r²SCAN predicts that PbSnO3 [R-3] has a unit-cell volume (hexagonal axes) of 515.5 Å³ and a number of formula units Z of 6. rVV10 predicts that TiWS3Se [R3m] has a unit-cell volume (hexagonal axes) of 354.3 Å³ and a number of formula units Z of 3. r2SCAN+rVV10 predicts that Ca2ZnBi2 [Ibam] has a unit-cell volume (20 atoms) of 589.2 Å³. r²SCAN predicts that RbKCaBr4 [Imma] has a unit-cell volume of 1151 Å³ and a number of formula units Z of 4. r²SCAN gives Rb2Au3 [Immm] a unit-cell volume (Z = 2) of 291.6 Å³ and a volume per atom of 29.16 Å³. r²SCAN predicts that Cu3Nb2O8 [P-1] (remark: not the ground state) has a unit-cell volume of 149.8 Å³, a number of formula units Z of 1 and a volume per atom of 11.52 Å³. PBE predicts that CoPd [P-6m2] has a unit-cell volume (Z = 1) of 27.06 Å³. r²SCAN predicts that InGaZnO4 [R3m] has a unit-cell volume (hexagonal axes, Z = 3) of 246.2 Å³ and a volume per atom of 11.72 Å³. r²SCAN predicts that La2TbAu2As4 [C2/m] has a unit-cell volume (Z = 2) of 449.5 Å³. r²SCAN gives InGaAlP3 [P3m1] a unit-cell volume (6 atoms) of 133.2 Å³ and a volume per atom of 22.20 Å³. r²SCAN gives LiPO3 [I-42d] a unit-cell volume (Z = 8) of 455.2 Å³. r²SCAN predicts that CaCoIr2Si2 [Cmmm] has a unit-cell volume (Z = 2) of 182.6 Å³. WC gives InGaN2 [R3m] a unit-cell volume (hexagonal axes) of 164.6 Å³ and a number of formula units Z of 3. PBE+U gives Ce3HfO8 [P4/mmm] a unit-cell volume of 156.9 Å³, a number of atoms in the cell of 12 and a volume per atom of 13.08 Å³. r2SCAN+rVV10 gives Ag2SrSiS4 [I-42m] a unit-cell volume (Z = 2) of 344.6 Å³. PBEsol gives In2CuO4 [I4/mmm] a unit-cell volume (Z = 2) of 160.5 Å³ and a volume per atom of 11.47 Å³. SCAN+rVV10 predicts that AuBi [Pmma] has a unit-cell volume of 192.6 Å³ and a number of atoms in the cell of 8. PBEsol gives MnPt2 [Immm] (remark: not the ground state) a unit-cell volume (6 atoms) of 85.80 Å³. r²SCAN gives NaNi2O4 [P2/m] a unit-cell volume of 75.88 Å³ and a number of atoms in the cell of 7. r²SCAN gives V9W [P2_1/m] a unit-cell volume of 270.2 Å³, a number of formula units Z of 2 and a volume per atom of 13.51 Å³. r²SCAN predicts that Zr2CSn MAX phase [P6_3/mmc] has a unit-cell volume of 144.6 Å³, a number of formula units Z of 2 and a volume per atom of 18.07 Å³. PET-OMat-S+D3(BJ) (machine-learned potential) predicts that CO2 [Pnma] has a unit-cell volume (Z = 4) of 184.6 Å³. r²SCAN predicts that Ho3FeB7 [Cmcm] has a unit-cell volume of 489.7 Å³ and a number of atoms in the cell of 44. PBEsol gives TaRu3Si2 [P4/mmm] a unit-cell volume (Z = 1) of 79.91 Å³.